{"compound": "ordered Cd₀.₆Zn₀.₃Hg₀.₁Se₀.₂Te₀.₈", "space_group": "Pm", "method": "PET-MAD-S 1.6 (machine-learned potential)", "cell volume [Å³]": 637.6, "number of atoms in the cell": 20}
{"compound": "Sn3ZnSe4", "space_group": "Amm2", "method": "r2SCAN", "cell volume V [Å³]": 430.3, "number of formula units Z": 2, "volume per atom [Å³]": 26.90}
{"compound": "TaAg", "space_group": "P4/nmm", "method": "PBEsol", "cell volume (4 atoms) [Å³]": 69.02}
{"compound": "NSe₂O", "space_group": "P1̄", "method": "r2SCAN+D3(BJ)", "remark": "doubtful: two programs disagree under rVV10", "unit cell volume (Z = 4) [Å³]": 310.9, "volume per atom [Å³]": 19.43}
{"compound": "TiCO₃", "space_group": "Cmmm", "method": "r2SCAN+U+rVV10", "conventional cell volume [Å³]": 221.2, "number of formula units Z": 4}
{"compound": "NaAgO", "space_group": "F4̄3m", "method": "PBEsol", "cell volume [Å³]": 176.3, "number of formula units Z": 4}
{"compound": "FeRuSi₂", "space_group": "P2₁", "method": "r2SCAN", "unit cell volume [Å³]": 98.16, "number of atoms in the cell": 8}
{"compound": "L12 CrPt3", "space_group": "Pm-3m", "method": "r2SCAN", "volume of the conventional unit cell (Z = 1) [Å³]": 59.13}
{"compound": "Ti₅Sn₂Si", "space_group": "I4/mcm", "method": "PBEsol", "volume of the conventional unit cell (Z = 4) [Å³]": 543.7}
{"compound": "La₂Ni₁₇", "space_group": "R3̄m", "method": "PET-OMat-S (machine-learned potential)", "volume of the conventional unit cell (hexagonal axes, Z = 3) [Å³]": 737.7, "volume per atom [Å³]": 12.94}
{"compound": "K₃NaRu₂O₈", "space_group": "P3̄m1", "method": "r2SCAN", "volume of the conventional unit cell [Å³]": 231.3, "number of formula units Z": 1, "volume per atom [Å³]": 16.52}
{"compound": "4Hb-TaS₂", "method": "LDA", "cell volume (Z = 4) [Å³]": 213.1, "volume per atom [Å³]": 17.76}
{"compound": "MgHg₅S₂Te₄", "space_group": "P3m1", "method": "PET-OMat-S (machine-learned potential)", "unit cell volume (12 atoms) [Å³]": 397.4}
{"compound": "Cu₂Hg₄Al₂TeSe₇", "space_group": "Pm", "method": "PBEsol", "cell volume [Å³]": 407.6, "number of formula units Z": 1}
{"compound": "HfSi₂C₃", "space_group": "Imm2", "method": "HSE06", "unit cell volume (Z = 2) [Å³]": 144.0}
{"compound": "Ta2VSiC4", "space_group": "P3m1", "method": "TM", "volume of the unit cell (8 atoms) [Å³]": 98.35}
{"compound": "Nd5Ni2Bi", "space_group": "I4/mcm", "method": "r2SCAN", "unit cell volume [Å³]": 874.6, "number of formula units Z": 4, "volume per atom [Å³]": 27.33}
{"compound": "ordered Sc₀.₅In₀.₅N", "space_group": "P4/mmm", "method": "PW91", "volume of the unit cell [Å³]": 48.92, "number of atoms in the cell": 4, "volume per atom [Å³]": 12.23}
{"compound": "Al₂Si₂S₅O", "space_group": "Cm", "method": "r2SCAN", "unit cell volume (20 atoms) [Å³]": 351.5}
{"compound": "Cs₂Li₅Zn₂Cl₁₁", "space_group": "C2", "method": "r2SCAN", "unit cell volume [Å³]": 1092, "number of atoms in the cell": 40, "volume per atom [Å³]": 27.30}
{"compound": "GdSeCl", "space_group": "Pmmn", "method": "r2SCAN+rVV10", "volume of the unit cell (6 atoms) [Å³]": 175.1}
{"compound": "CsRb2InBrCl3", "space_group": "Pm", "method": "PBEsol", "unit cell volume (8 atoms) [Å³]": 293.8}
{"compound": "Ti₂VAg", "space_group": "P4₂/mmc", "method": "r2SCAN", "conventional cell volume [Å³]": 126.1, "number of formula units Z": 2}
{"compound": "LaAuSb2", "space_group": "P4/nmm", "method": "PBE", "volume of the conventional unit cell (Z = 2) [Å³]": 212.7, "volume per atom [Å³]": 26.59}
{"compound": "PbFCl-type PbIF", "method": "r2SCAN+rVV10", "unit cell volume (Z = 2) [Å³]": 157.8, "volume per atom [Å³]": 26.30}
{"compound": "POBr3", "space_group": "Pnma", "method": "r2SCAN+D4", "cell volume (Z = 4) [Å³]": 589.6}
{"compound": "TaTe₂", "space_group": "R3̄m", "method": "PBE+D3(BJ)", "unit cell volume (hexagonal axes, 9 atoms) [Å³]": 232.7}
{"compound": "TlAsSe₂", "space_group": "P2₁/c", "method": "PBE", "unit cell volume (64 atoms) [Å³]": 1945}
{"compound": "AgHg7In32Se24", "space_group": "P1", "method": "r2SCAN+rVV10", "unit cell volume [Å³]": 1796, "number of formula units Z": 1}
{"compound": "Co₃PdNi₃", "space_group": "I4mm", "method": "MACE-MPA-0 (machine-learned potential)", "cell volume [Å³]": 163.8, "number of formula units Z": 2}
{"compound": "CaPdO₃", "space_group": "Cmcm", "method": "LDA", "cell volume V [Å³]": 214.6, "number of formula units Z": 4}
{"compound": "In3GaSb4", "space_group": "P-43m", "method": "SCAN", "unit-cell volume [Å³]": 265.3, "number of formula units Z": 1}